Within r²SCAN, rhombohedral Ba3Bi2O8 (R-3m) is found to have a volume of 18.6 Å³ per atom.
monoclinic Hf3P4 (C2/m) was studied in r²SCAN+rVV10, where its volume equals 17.7 Å³ per atom.
Cu3Au8In2 (Cmmm) was studied in r²SCAN, where its volume equals 18.5 Å³ per atom.
Within r²SCAN+rVV10, monoclinic MnGe2Se4 (C2/m) is found to have a volume of 25.7 Å³ per atom.
Within r²SCAN+rVV10, monoclinic KTlIn2Cl4 (P2/m) is found to have a volume of 31.5 Å³ per atom.
Pd3In (Pm-3m) was studied in GGA-PBEsol, where its volume equals 15.6 Å³ per atom.
Within HSE, cubic BaLa2O4 (Fd-3m) is found to have a volume of 20.5 Å³ per atom.
Within rVV10, hexagonal NbSnS2Se2 (P-6m2) is found to have a volume of 22.8 Å³ per atom.
Within PET-MAD-S 1.6 (machine-learned potential), GaTaO4 (Cmmm) is found to have a volume of 10.8 Å³ per atom.
Within r²SCAN+U, cubic NaNbSb2O6 (Pa-3) is found to have a volume of 15.8 Å³ per atom.
Within MS0, Ca2Cu2SiGe (P-6m2) is found to have a volume of 20.6 Å³ per atom.
CsCu2Se2 (I4/mmm) was studied in r²SCAN, where its volume equals 24.1 Å³ per atom.